According to SevenNet-l3i5 (machine-learned potential), Ta3CN2 (Amm2) has a conventional cell volume (12 atoms) of 133.6 Å³ and a volume per atom of 11.14 Å³. According to RPBE, hexagonal Mo1 Si1 Ti1 (P-62m) has a unit cell volume of 139.0 Å³ and a number of formula units Z of 3. At the MACE-MPA-0 (machine-learned potential) level, tetragonal Hf1 S4 Si1 (I4_1/amd) shows a cell volume of 507.6 Å³ and a number of atoms in the cell of 24. At the r2SCAN+U level, monoclinic F1 O4 V3 (Cc) shows a unit cell volume of 342.1 Å³, a number of formula units Z of 4 and a volume per atom of 10.69 Å³. According to HSE06 hybrid DFT, cubic Ag1 Sc1 Zn2 (Fm-3m) has a cell volume of 269.2 Å³ and a number of formula units Z of 4. At the r2SCAN+rVV10 level, triclinic Ba2 S4 Se1 V1 (P-1) shows a volume of the conventional unit cell of 433.6 Å³ and a number of atoms in the cell of 16. According to DFT (PBEsol), tetragonal Al4 In1 N4 Sb1 (I-4) has a volume of the unit cell of 279.5 Å³ and a number of atoms in the cell of 20. According to PET-OMAD-S (machine-learned potential), tetragonal Ba1 Cu1 Sn1 (P4/nmm) has a unit cell volume of 166.2 Å³ and a number of atoms in the cell of 6. At the r2SCAN meta-GGA level, tetragonal As2 Ca1 Pd2 (I4/mmm) shows a unit-cell volume of 189.6 Å³ and a number of atoms in the cell of 10. According to r2SCAN meta-GGA, tetragonal Pt1 Sc2 (I4/mcm) has a unit cell volume of 248.0 Å³ and a number of formula units Z of 4. According to r2SCAN+rVV10, C9H10BrIO (P-1) has a unit cell volume of 505.6 Å³ and a number of formula units Z of 2. According to r2SCAN meta-GGA, cubic Co8 Mn3 Si5 (Pm-3m) has a volume of the unit cell (16 atoms) of 173.0 Å³. At the r2SCAN+U level, tetragonal Co1 F3 He1 (P4/mbm) shows a volume of the unit cell of 111.5 Å³ and a number of formula units Z of 2. At the r2SCAN meta-GGA level, orthorhombic In2 Ni1 Yb1 (Cmcm) shows a volume of the conventional unit cell (Z = 4) of 331.5 Å³. At the r2SCAN meta-GGA level, LaScZn2 (P4/mmm) shows a unit cell volume (Z = 1) of 88.50 Å³. According to r2SCAN+SOC, tetragonal Br2 Ca1 Cl1 Pb2 Sb1 (P4/mmm) has a volume of the conventional unit cell (Z = 1) of 238.7 Å³. At the rigid-ion Morse (force field) level, tetragonal Ge1 O8 Zr3 (I-42m) shows a volume of the conventional unit cell (Z = 2) of 265.9 Å³. According to r2SCAN meta-GGA, tetragonal B1 La1 Pd1 Rh2 (P4/mmm) has a volume of the conventional unit cell of 78.83 Å³ and a number of formula units Z of 1. According to r2SCAN meta-GGA, monoclinic As3 Ca1 Fe5 (P2_1/m) has a cell volume (Z = 2) of 272.7 Å³. According to DFT (PBEsol), Pb4ZnSe5 (R-3m) has a volume of the unit cell (hexagonal axes) of 786.0 Å³, a number of formula units Z of 3 and a volume per atom of 26.20 Å³. According to HSEsol, CuCd2GaTe4 (I-4) has a unit-cell volume (16 atoms) of 481.1 Å³ and a volume per atom of 30.07 Å³. According to r2SCAN meta-GGA, monoclinic Ag1 H3 Na1 Rb1 (P2_1/m) has a volume of the conventional unit cell of 231.8 Å³ and a number of atoms in the cell of 12. According to r2SCAN meta-GGA, InGa4AlSb6 (P3m1) has a volume of the unit cell of 359.8 Å³ and a number of atoms in the cell of 12. According to DFT (PBEsol), orthorhombic Cu2 S4 Ti1 Zn1 (Pmn2_1) has a cell volume of 294.4 Å³ and a number of formula units Z of 2. At the DFT (PBEsol) level, rhombohedral Cl2 I1 Rb1 (R-3m) shows a cell volume (hexagonal axes) of 390.1 Å³ and a number of atoms in the cell of 12. According to PBE+U, AgCuV2O6 (Cmcm) has a unit-cell volume (40 atoms) of 421.2 Å³ and a volume per atom of 10.53 Å³. According to rev-vdW-DF2, rhombohedral Li1 O1 Tl1 (R-3m) has a volume of the conventional unit cell (hexagonal axes, 18 atoms) of 279.0 Å³. According to DFT (PBE), rock salt NbN has a conventional cell volume (8 atoms) of 86.26 Å³. According to PBE+D3(BJ), BiSb3Se2Te4 (Cm) has a cell volume of 617.9 Å³ and a number of formula units Z of 2. According to SevenNet-l3i5 (machine-learned potential), hexagonal Ge1 Mn1 Rh1 (P-62m) has a unit cell volume (Z = 3) of 134.6 Å³. According to DFT (PBE), triclinic Cl1 Re3 Se4 (P-1) has a conventional cell volume (16 atoms) of 402.2 Å³. At the DFT (PBEsol) level, rhombohedral C3 Hf2 Nb2 (R-3m) shows a unit cell volume (hexagonal axes, Z = 3) of 271.1 Å³.